Calculated properties

crystal	symmetry	method	result
B2AlN3	I-4m2	MACE-MPA-0 (machine-learned potential)	cell volume V 88.41 Å³; number of formula units Z 2; volume per atom 7.368 Å³
ZnHg2Mg3S6	P3m1	PET-OMAD-S (machine-learned potential)	cell volume V (Z = 1) 274.7 Å³
SnZrHf	Pnma	r²SCAN	cell volume V (Z = 4) 262.9 Å³; volume per atom 21.91 Å³
RhZnF6	R-3	r²SCAN	cell volume V (hexagonal axes, 24 atoms) 293.3 Å³; volume per atom 12.22 Å³
Ag2Pd3	P4/mmm	HSEsol	cell volume V (10 atoms) 153.2 Å³
NbP	Cmcm	PET-OMat-S (machine-learned potential)	cell volume V 124.4 Å³; number of formula units Z 4; volume per atom 15.54 Å³
GaInCdS4	P222	GGA-PBEsol	cell volume V 165.7 Å³; number of formula units Z 1
zinc aluminum selenide	R3m	r²SCAN+D3(BJ)	cell volume V (hexagonal axes) 474.6 Å³; number of formula units Z 3; volume per atom 22.60 Å³